Within r²SCAN, ScPd (space group Pnma) is found to have a cell volume V of 147.9 Å³ and a number of formula units Z of 4.
MnRh2Ga3 (space group P-3m1) was studied in r²SCAN, where its volume of the conventional unit cell (6 atoms) equals 83.46 Å³.
Pb2Ge2STe3 (space group R3m) was studied in LDA, where its volume of the conventional unit cell (hexagonal axes) equals 652.9 Å³ and its number of formula units Z equals 3.
Within PBEsol, Cu2Ga2S3Te (space group C2) is found to have a unit-cell volume (16 atoms) of 323.0 Å³.
cubic perovskite CsSnI3 was studied in SevenNet-l3i5 (machine-learned potential), where its unit-cell volume equals 248.7 Å³ and its number of formula units Z equals 1.
Mo4Co3Ir (space group Pmm2) was studied in PET-OMat-S (machine-learned potential), where its conventional cell volume (Z = 1) equals 107.9 Å³.
CdGeO3 (space group R-3c) was studied in PBEsol, where its unit cell volume (hexagonal axes, 30 atoms) equals 311.5 Å³ and its volume per atom equals 10.38 Å³.
Within r²SCAN, TiWSn2 (space group C2/m) is found to have a unit cell volume of 2027 Å³, a number of atoms in the cell of 96 and a volume per atom of 21.11 Å³.
hcp Co (space group P63/mmc) was studied in r²SCAN, where its cell volume (2 atoms) equals 21.28 Å³.
Within PET-MAD-S 1.6 (machine-learned potential), Sc2GaAlN4 (space group P4/mmm) is found to have a cell volume V of 81.84 Å³ and a number of formula units Z of 1.
Within HSE06, BiHg2BeF7 (space group Pc) is found to have a cell volume of 373.6 Å³ and a number of formula units Z of 2.
KAg2SbS3 (space group P-1) was studied in BLYP, where its cell volume (Z = 4) equals 796.9 Å³.